DFT results

Calculations on Ba$_{2}$(PO$_{4}$)I (space group P2$_{1}$/c) with r²SCAN yield an n-type DOS effective mass of 0.53 mₑ, a N$_{c}$ at 300 K of 9.7e+18 per cm³, an energy separation to the next conduction band of 0.33 eV, a valence-band hole effective mass of 3.1 mₑ, a valence band DOS mass of 4.6 mₑ and an effective density of states in the valence band at 300 K of 2.5e+20 per cm³. Calculations on cadmium pyrovanadate (space group P$\bar{1}$) with r²SCAN yield an n-type DOS effective mass of 12 mₑ, a N$_{c}$ at 300 K of 1e+21 per cm³, an energy separation to the next conduction band of 0.01 eV, a valence-band hole effective mass of 6.0 mₑ, a valence band DOS mass of 9.5 mₑ and an effective density of states in the valence band at 300 K of 7.4e+20 per cm³. With r2SCAN+rVV10, we obtain for BaPb$_{2}$(BO$_{3}$)$_{2}$ (space group P$\bar{3}$) an n-type DOS effective mass of 2.5 mₑ, a N$_{c}$ at 300 K of 9.9e+19 per cm³, an energy separation to the next conduction band of 1.00 eV, a valence-band hole effective mass of 4.7 mₑ, a valence band DOS mass of 14 mₑ and an effective density of states in the valence band at 300 K of 1.3e+21 per cm³. With r2SCAN+rVV10, we obtain for K$_{4}$BiNp$_{3}$S$_{8}$ (space group R$\bar{3}$m) an n-type DOS effective mass of 0.78 mₑ, a N$_{c}$ at 300 K of 1.7e+19 per cm³, a gap to the next-higher conduction band in the same spin channel of 0.00 eV, an energy of the opposite-spin conduction band minimum above the CBM of 0.25 eV, a valence-band hole effective mass of 1.7 mₑ and a valence band DOS mass of 2.6 mₑ. Calculations on C$_{2}$H$_{3}$ClCuN (space group Pnma) with r2SCAN+rVV10 yield an n-type DOS effective mass of 3.0 mₑ, a N$_{c}$ at 300 K of 1.3e+20 per cm³, an energy separation to the next conduction band of 0.00 eV, a valence-band hole effective mass of 6.0 mₑ, a valence band DOS mass of 12 mₑ and an effective density of states in the valence band at 300 K of 1.1e+21 per cm³. With r²SCAN, we obtain for terbium triformate (space group R3m) an n-type DOS effective mass of 2.1 mₑ, a N$_{c}$ at 300 K of 7.5e+19 per cm³, an energy separation to the next conduction band of 0.00 eV, a valence-band hole effective mass of 2.1 mₑ, a valence band DOS mass of 13 mₑ and an effective density of states in the valence band at 300 K of 1.2e+21 per cm³. With r2SCAN+rVV10, we obtain for Tl2Np3SnS8 (space group R3m) an n-type DOS effective mass of 13 mₑ, a N$_{c}$ at 300 K of 1.1e+21 per cm³, a gap to the next-higher conduction band in the same spin channel of 0.00 eV, a valence-band hole effective mass of 1.2 mₑ, a valence band DOS mass of 1.5 mₑ and an effective density of states in the valence band at 300 K of 4.5e+19 per cm³. Calculations on Cs2ReCl5F (space group I4mm) with r2SCAN+rVV10 yield an n-type DOS effective mass of 14 mₑ, a N$_{c}$ at 300 K of 1.3e+21 per cm³, a gap to the next-higher conduction band in the same spin channel of 0.10 eV, a valence-band hole effective mass of 4.8 mₑ, a valence band DOS mass of 5.2 mₑ and an effective density of states in the valence band at 300 K of 3e+20 per cm³. With r²SCAN, we obtain for MgWTe$_{3}$O$_{12}$ (space group P2) an n-type DOS effective mass of 0.95 mₑ, a N$_{c}$ at 300 K of 2.3e+19 per cm³, an energy separation to the next conduction band of 0.80 eV, a valence-band hole effective mass of 4.3 mₑ, a valence band DOS mass of 5.8 mₑ and an effective density of states in the valence band at 300 K of 3.5e+20 per cm³. Calculations on Rb2ZrSe3 (space group Cmcm) with r2SCAN+rVV10 yield an n-type DOS effective mass of 1.4 mₑ, a N$_{c}$ at 300 K of 4.2e+19 per cm³, an energy separation to the next conduction band of 0.90 eV, a valence-band hole effective mass of 0.63 mₑ, a valence band DOS mass of 1.5 mₑ and an effective density of states in the valence band at 300 K of 4.4e+19 per cm³. Calculations on KRaAmWO$_{6}$ (space group F$\bar{4}$3m) with r²SCAN yield an n-type DOS effective mass of 6.4 mₑ, a N$_{c}$ at 300 K of 4e+20 per cm³, a gap to the next-higher conduction band in the same spin channel of 0.41 eV, an energy of the opposite-spin conduction band minimum above the CBM of 0.63 eV, a valence-band hole effective mass of 1.8 mₑ and a valence band DOS mass of 4.2 mₑ. Calculations on Sr$_{7}$Mn$_{4}$O$_{12}$ (space group P2$_{1}$/c) with r2SCAN+U yield an n-type DOS effective mass of 2.4 mₑ, a N$_{c}$ at 300 K of 9.1e+19 per cm³, a gap to the next-higher conduction band in the same spin channel of 0.05 eV, a valence-band hole effective mass of 3.5 mₑ, a valence band DOS mass of 4.1 mₑ and an effective density of states in the valence band at 300 K of 2.1e+20 per cm³.